r2SCAN predicts that Zr2CrZn (P4/mmm) has a mean Zr Bader volume of 16.9 Å3, a mean Cr Bader volume of 19.8 Å3 and a mean Zn Bader volume of 20.2 Å3.

r2SCAN predicts that WRh3Ga2 (P4/mmm) has a mean W Bader volume of 14.3 Å3, a mean Rh Bader volume of 15.8 Å3 and a mean Ga Bader volume of 10.7 Å3.

r²SCAN+U gives MnZrNbO6 (P42nm) a mean Mn Bader volume of 7.8 Å3, a mean Zr Bader volume of 10.1 Å3, a mean Nb Bader volume of 9.0 Å3 and a mean O Bader volume of 13.2 Å3.

r2SCAN gives BaZn₃ScGaO₇ (P6₃mc, hexagonal) a mean Ba Bader volume of 24.3 Å3, a mean Zn Bader volume of 10.2 Å3, a mean Sc Bader volume of 8.5 Å3, a mean Ga Bader volume of 8.5 Å3 and a mean O Bader volume of 13.7 Å3.